Crystal; Space group; Case; Theory; Result
vanadyl hydroxide; No. 15; T = 300 K; r²SCAN+U+rVV10; "median speed of the phonons responsible for heat conduction along the hardest heat-flow direction 2.4 km s⁻¹; median phonon scattering time for heat-carrying modes in the direction of poorest heat conduction 13 ps"
cubic sodium sulphide; -; P atom occupying a S lattice site (P_S), at the chemical potential limit most favorable to the defect; r²SCAN with HSE06 band edges; midgap formation energy 1.05 eV
C4H5AgN4S2; No. 2; holes; HSE06+SOC; "600 K Seebeck coefficient when doped to 1e+18 carriers per cubic centimeter 715 uV/K; 600 K Seebeck coefficient when doped to 1e+19 carriers per cubic centimeter 516 uV/K; 600 K Seebeck coefficient when doped to 1e+20 carriers per cubic centimeter 317 uV/K; 600 K Seebeck coefficient when doped to 1e+21 carriers per cubic centimeter 109 uV/K"
Co3TeO5; No. 152; -; r²SCAN+U+rVV10; "mass density 6.12 g/cm³; energy above the convex hull of competing phases 35 meV per atom"